At the r2SCAN meta-GGA level, LiSmSn (space group P6_3mc) shows a mean atoms-in-molecules (AIM) basin volume for Li of 3.7 Å³, a mean atoms-in-molecules (AIM) basin volume for Sm of 22.5 Å³ and a mean atoms-in-molecules (AIM) basin volume for Sn of 46.8 Å³. According to optB86b-vdW, TiTaSe (space group P4/nmm) has an atomic volume of 18.3 Å³ per atom. According to r2SCAN meta-GGA, strontium magnesium tungstate (space group I4/m) has an rms displacement of O along one axis at 0 K of 5.9 pm, an rms displacement of O along one axis at 300 K of 9.1 pm, an rms displacement of Mg along one axis at 0 K of 4.7 pm, an rms displacement of Mg along one axis at 300 K of 6.5 pm, an rms displacement of Sr along one axis at 0 K of 4.1 pm and an rms displacement of Sr along one axis at 300 K of 8.4 pm. At the HSE06 hybrid DFT level, Fr2Cu3FeF12 (space group C2/m) shows a theoretical energy gap for one spin direction of 4.02 eV. According to r2SCAN+D4, C6FI2N3O6 (space group C2) (at a pressure of 0.5 GPa) has an electron band mass of 4.29 m_0. According to r2SCAN with HSE06 band edges, a missing nitrogen atom in YAl7N8 (space group Cm) (lattice site 2a (0.7 0 0.01), growth environment most favourable for its incorporation) (remark: further charges may be stable) has a formation energy for EF in the middle of the band gap of 1.17 eV. According to r2SCAN+DMFT at 300 K with a fixed double counting, paramagnetic, CoZn (space group P4/mmm) (double counting: fixed, bands: r2scan, kelvin: 300) has a band gap of the paramagnetic state from DMFT of 0.0 eV, a largest dynamically screened local magnetic moment along a single axis in the paramagnetic phase (DMFT) of 0.50 Bohr magnetons and a largest DMFT instantaneous on-site magnetic moment (z component) of 1.42 Bohr magnetons. At the r2SCAN meta-GGA level, Ca8Pt2Sn (space group C2/m) shows a ρλ along the worst axis of 58.4 ×10⁻¹⁶ Ω m². At the r2SCAN+rVV10 with HSE06 band edges level, Cu2CdSiS4(010) [Pmn2_1]/gallium selenide (0001) [P6_3/mmc] shows an Ev(Cu2CdSiS4) - Ev(GaSe) of -0.27 eV and an Ec(Cu2CdSiS4) - Ec(GaSe) of 0.30 eV. At the r2SCAN meta-GGA level, a Fe8Sn(100) slab (space group I4/mmm) (slab thickness = 11.3 Å) (remark: doubtful) shows a workfunction of 3.93 eV. According to r2SCAN meta-GGA, BaMgAsF (space group P4/nmm) (calculated at 300 K) has a median group velocity of heat-carrying phonons along the direction of lowest thermal conductivity of 2.1 km s⁻¹ and a median heat-carrier lifetime in the least thermally conductive direction of 48 ps. According to HSE06 hybrid DFT, Nb2FeSi2 (space group Immm) has a theoretical band gap Eg of 0.00 eV.